When CaLaAuTe3 (space group Cmcm) is calculated with r2SCAN+rVV10, the slope of Eg versus pressure is -29.7 meV/GPa, the computed change in band gap per unit volumetric strain is 1.25 eV, the computed direct band gap deformation potential ∂Eg,dir/∂ln V is 0.45 eV and the bulk modulus B is 41.9 GPa.
When BaGaAlO4 (space group C2) is calculated with r2SCAN, the slope of Eg versus pressure is 50.0 meV/GPa, the computed change in band gap per unit volumetric strain is -3.89 eV, the computed direct band gap deformation potential ∂Eg,dir/∂ln V is -3.89 eV and the bulk modulus B is 77.8 GPa.
When DyFe3(BO3)4 (space group P3121) is calculated with r2SCAN+U (remark: 4f levels left out; 4f moments left out), the slope of Eg versus pressure is 12.9 meV/GPa, the computed change in band gap per unit volumetric strain is -2.07 eV, the computed direct band gap deformation potential ∂Eg,dir/∂ln V is -2.07 eV, the volume dependence of the magnetic moment, ∂ln m/∂ln V is 0.03 and the bulk modulus B is 161 GPa.
We ran r2SCAN on Rb3AuPb4 (space group Pmmn) and found that its slope of Eg versus pressure is -71.0 meV/GPa, its computed change in band gap per unit volumetric strain is 0.96 eV, its computed direct band gap deformation potential ∂Eg,dir/∂ln V is 2.36 eV and its bulk modulus B is 13.5 GPa.
When Cs3MnZr7Cl20 (space group R-3c) is calculated with r2SCAN+rVV10, the slope of Eg versus pressure is 15.4 meV/GPa, the computed change in band gap per unit volumetric strain is -0.33 eV, the computed direct band gap deformation potential ∂Eg,dir/∂ln V is -0.33 eV and the bulk modulus B is 21.7 GPa.
We ran r2SCAN+rVV10 on C7H10N2 (space group P21/c) and found that its slope of Eg versus pressure is -80.6 meV/GPa, its computed change in band gap per unit volumetric strain is 0.95 eV, its computed direct band gap deformation potential ∂Eg,dir/∂ln V is 0.89 eV and its bulk modulus B is 11.8 GPa.
We ran r2SCAN+U on V6O11 (space group P-1) and found that its slope of Eg versus pressure is -17.4 meV/GPa, its computed change in band gap per unit volumetric strain is 3.44 eV, its computed direct band gap deformation potential ∂Eg,dir/∂ln V is 3.65 eV, its volume dependence of the magnetic moment, ∂ln m/∂ln V is 0.27 and its bulk modulus B is 197 GPa.
When C6H11N2O4P (space group P-1) is calculated with r2SCAN+rVV10, the slope of Eg versus pressure is -384 meV/GPa, the computed change in band gap per unit volumetric strain is 3.75 eV, the computed direct band gap deformation potential ∂Eg,dir/∂ln V is 0.95 eV and the bulk modulus B is 9.8 GPa.
When Ba3LaScS6 (space group R-3c) is calculated with r2SCAN+rVV10, the slope of Eg versus pressure is -15.7 meV/GPa, the computed change in band gap per unit volumetric strain is 0.84 eV, the computed direct band gap deformation potential ∂Eg,dir/∂ln V is 1.03 eV and the bulk modulus B is 53.5 GPa.
When Nd2Si2O7 (space group P21/c) is calculated with r2SCAN (remark: 4f levels left out), the slope of Eg versus pressure is 22.0 meV/GPa, the computed change in band gap per unit volumetric strain is -2.35 eV, the computed direct band gap deformation potential ∂Eg,dir/∂ln V is -2.35 eV and the bulk modulus B is 107 GPa.
We ran r2SCAN+rVV10 on C26H24N2O6 (space group P-1) and found that its slope of Eg versus pressure is -56.6 meV/GPa, its computed change in band gap per unit volumetric strain is 0.76 eV, its computed direct band gap deformation potential ∂Eg,dir/∂ln V is 0.58 eV and its bulk modulus B is 13.4 GPa.
When MgMn(SeO4)2 (space group I-4m2) is calculated with r2SCAN+U, the slope of Eg versus pressure is -48.6 meV/GPa, the computed change in band gap per unit volumetric strain is 4.23 eV, the computed direct band gap deformation potential ∂Eg,dir/∂ln V is 4.32 eV, the volume dependence of the magnetic moment, ∂ln m/∂ln V is 0.05 and the bulk modulus B is 87.0 GPa.
When Sr2RuIrO6 (space group R-3) is calculated with r2SCAN, the slope of Eg versus pressure is 1.0 meV/GPa, the computed change in band gap per unit volumetric strain is -0.19 eV, the computed direct band gap deformation potential ∂Eg,dir/∂ln V is 0.43 eV, the volume dependence of the magnetic moment, ∂ln m/∂ln V is 0.08 and the bulk modulus B is 188 GPa.
When ErCrO4 (space group I4122) is calculated with r2SCAN+U (remark: 4f levels left out; 4f moments left out), the slope of Eg versus pressure is 1.6 meV/GPa, the computed change in band gap per unit volumetric strain is -0.23 eV, the computed direct band gap deformation potential ∂Eg,dir/∂ln V is 0.18 eV, the volume dependence of the magnetic moment, ∂ln m/∂ln V is 0.40 and the bulk modulus B is 146 GPa.
When Ta2NbO7F (space group Cmmm) is calculated with r2SCAN, the slope of Eg versus pressure is 11.3 meV/GPa, the computed change in band gap per unit volumetric strain is -2.80 eV, the computed direct band gap deformation potential ∂Eg,dir/∂ln V is -3.42 eV and the bulk modulus B is 249 GPa.
We ran r2SCAN+rVV10 on C16H8F4I2N4 (space group P-1) and found that its slope of Eg versus pressure is -138 meV/GPa, its computed change in band gap per unit volumetric strain is 1.65 eV, its computed direct band gap deformation potential ∂Eg,dir/∂ln V is 1.64 eV and its bulk modulus B is 12.0 GPa.
When Au2GaAlSe4 (space group I-4) is calculated with r2SCAN+rVV10, the slope of Eg versus pressure is 50.2 meV/GPa, the computed change in band gap per unit volumetric strain is -3.54 eV, the computed direct band gap deformation potential ∂Eg,dir/∂ln V is -3.54 eV and the bulk modulus B is 70.5 GPa.
When KH2PO3S (space group Cm) is calculated with r2SCAN, the slope of Eg versus pressure is 152 meV/GPa, the computed change in band gap per unit volumetric strain is -3.77 eV, the computed direct band gap deformation potential ∂Eg,dir/∂ln V is -4.18 eV and the bulk modulus B is 24.9 GPa.
When Na2OsO5 (space group Cc) is calculated with r2SCAN, the slope of Eg versus pressure is 11.5 meV/GPa, the computed change in band gap per unit volumetric strain is -0.35 eV, the computed direct band gap deformation potential ∂Eg,dir/∂ln V is -0.11 eV and the bulk modulus B is 30.3 GPa.
We ran r2SCAN+rVV10 on Ba2TiS4 (space group P21/c) and found that its slope of Eg versus pressure is -11.4 meV/GPa, its computed change in band gap per unit volumetric strain is 0.43 eV, its computed direct band gap deformation potential ∂Eg,dir/∂ln V is 0.40 eV and its bulk modulus B is 38.3 GPa.
We ran r2SCAN on zinc hydroxyfluoride (space group Pnma) and found that its slope of Eg versus pressure is 33.0 meV/GPa, its computed change in band gap per unit volumetric strain is -2.50 eV, its computed direct band gap deformation potential ∂Eg,dir/∂ln V is -2.50 eV and its bulk modulus B is 75.9 GPa.
We ran r2SCAN+rVV10 on Cs2Sn3Sb2S10 (space group P21/c) and found that its slope of Eg versus pressure is -92.5 meV/GPa, its computed change in band gap per unit volumetric strain is 1.50 eV, its computed direct band gap deformation potential ∂Eg,dir/∂ln V is 1.38 eV and its bulk modulus B is 16.2 GPa.
We ran r2SCAN on K2B12H12 (space group Fm-3) and found that its slope of Eg versus pressure is 129 meV/GPa, its computed change in band gap per unit volumetric strain is -1.70 eV, its computed direct band gap deformation potential ∂Eg,dir/∂ln V is -2.55 eV and its bulk modulus B is 13.2 GPa.
When Mn2O3Br (space group Pnma) is calculated with r2SCAN+U, the slope of Eg versus pressure is -12.1 meV/GPa, the computed change in band gap per unit volumetric strain is 1.15 eV, the computed direct band gap deformation potential ∂Eg,dir/∂ln V is 0.98 eV, the volume dependence of the magnetic moment, ∂ln m/∂ln V is 0.36 and the bulk modulus B is 94.6 GPa.